Within r2SCAN and r2SCAN+rVV10, CsCl-type TlI (space group Pm-3m) is found to have a high-frequency dielectric constant of 6.47, a vibrational part of the static dielectric constant of 34.2, a real part of the refractive index of 2.54, a birefringence of 0.000, a below-gap reflectance of 0.190 and an electronic polarizability volume of 11.3 Å³ per formula unit. When it is measured, the refractive index is 2.78 (CsCl type, at 589 nm, approximate). When TlI (Cmcm) is measured, the electronic permittivity is 7.7 (square of refractive index, labelled sodium D line). Within HSE06, RbNaGe2O5 (space group Pna21) is found to have a magnetic moment of 0.00 Bohr magnetons per atom. AuSbSnTe$_3$ (space group P2$_1$/m, monoclinic) was studied in r2SCAN+rVV10, where its energy offset between the first and second valence bands equals 0.36 eV. BaCa$_8$Pd (space group P$\bar{3}$1m, trigonal) was studied in r2SCAN, where its maximum local magnetic moment equals 0.14 Bohr magnetons, its saturation magnetization equals 0.03 T and its magnitude of the spin polarization at the Fermi level equals 7 %. Within r2SCAN with HSE06 band edges, a native O interstitial in ordered inverse spinel Mg$_2$O$_4$Ti (remark: further charges may be stable) is found to have an emission FWHM at 300 K for hole capture in charge state -2 of 0.76 eV. A Si-for-Ge substitution next to a Ge monovacancy in hexagonal GeO$_2$ was studied in PBE0 (remark: Si_Ge–v_Ge(0) has rearranged away from the named sites; the host may rearrange around Si_Ge–v_Ge(0); Si_Ge–v_Ge can rearrange into a lower defect; v_Ge can rearrange into a lower defect), where its binding energy of the complex for Si$_\text{Ge}$[0] + V$_\text{Ge}$[0] → (Si$_\text{Ge}$–V$_\text{Ge}$)[0] (positive = bound) equals 0.32 eV. Within r2SCAN with HSE06 band edges, SrSi on Si(001), with segregated Li (remark: this method failed its lab check) is found to have an n-type Schottky barrier of 0.37 eV and a p-type Schottky barrier of 0.75 eV. Co$_3$V$_5$Y (space group Pmm2, orthorhombic) was studied in r2SCAN (remark: the magnetic order is undecided), where its magnetic moment equals 0.10 Bohr magnetons per atom. Within r2SCAN, Sr2EuCu2NbO8 (space group I4/mcm) is found to have an n-type DOS effective mass of 12 m_e, an effective density of states in the conduction band at 300 K of 1.1e+21 cm⁻³, an energy separation to the next conduction band of the same spin of 0.00 eV, an energy of the opposite-spin conduction band minimum above the CBM of 0.34 eV, a hole effective mass m$_p$* of 0.81 m_e and a m$_{dh}$* of 3.6 m_e. Within r2SCAN, Ba$_3$BrO$_{10}$P$_3$ (space group P2$_1$2$_1$2$_1$, orthorhombic) is found to have an energy offset between the first and second valence bands of 0.00 eV. Within r2SCAN, Sc2AuSi2 (space group C2/m) is found to have a formation enthalpy of -0.79 eV/atom. HfNb2Au9 (space group P-3m1) was studied in MACE-MPA-0 (machine-learned potential), where its formation enthalpy equals 0.05 eV/atom. Within r2SCAN, the (331) facet of Heusler AlHfNi$_2$ (space group Fm$\bar{3}$m, cubic) (treated as non-magnetic) is found to have a surface energy σ of 2.14 J m-2. Co$_3$In$_2$ (space group R$\bar{3}$m, rhombohedral) was studied in r2SCAN, where its volumetric mass density equals 8.75 g/cm^3, its E$_{compound}$ − E$_{competing}$ phases equals 118 meV per atom, its energy of cohesion equals 3.68 eV/atom and its N(E$_F$) equals 0.93 per eV per atom. Within HSE06, a Mg-for-Al substitution in AgAlHg$_2$S$_4$ (space group I$\bar{4}$2m, tetragonal) (remark: further charges may be stable) is found to have a (−1/+1) level relative to the valence band maximum of 0.35 eV and a (−1/+1) level's depth below the conduction band minimum of 1.22 eV. The (010) facet of As$_2$GeK$_2$ (space group Ibam, orthorhombic) (K-terminated, with As beneath, from the bulk band edges) was studied in r2SCAN+rVV10, where its surface ionization energy equals 3.00 eV. Re$_8$V (space group I4/mmm, tetragonal) was studied in PBEsol+DMFT, where its largest persistent d-electron local moment in the paramagnet equals 0.128 Bohr magnetons, its largest instantaneous d-shell magnetic moment equals 1.737 Bohr magnetons and its quasiparticle mass enhancement 1/Z equals 1.030. Within r2SCAN, W2RhPt (space group Pmm2) is found to have a cell volume per atom of 14.9 Å³/atom. Within r2SCAN, GeNi$_2$Pb (space group Pbcm, orthorhombic) is found to have a volumetric mass density of 10.32 g/cm^3, an E$_{compound}$ − E$_{competing}$ phases of 118 meV per atom, an energy of cohesion of 4.08 eV/atom and a N(E$_F$) of 0.58 per eV per atom. Within r2SCAN+rVV10, LuNiRbS$_3$ (space group P2$_1$/m, monoclinic) is found to have an average electron effective mass of 1.30 m_e. TiSnSe (space group P4/nmm) was studied in BEEF-vdW, where its cell volume per atom equals 20.9 Å³/atom. V2MoAl (space group Ama2) was studied in r2SCAN, where its Mo atomic magnetic moment μ(Mo) equals -0.09 Bohr magnetons. Ge$_2$Hg$_3$K$_2$S$_8$ (space group C2, monoclinic) was studied in r2SCAN+rVV10 and r2SCAN (remark: signs depend on the cell's orientation), where its piezo coefficient d14 equals 5.6 pC/N, its piezo coefficient d16 equals -3.2 pC/N, its piezo coefficient d21 equals -2.6 pC/N, its piezo coefficient d22 equals 2.5 pC/N, its piezo coefficient d23 equals 1.4 pC/N and its piezo coefficient d25 equals 2.1 pC/N. the interface between yttrium dicarbide and germanium(100) was studied in r2SCAN, where its energy per unit interface area equals 0.41 J m-2.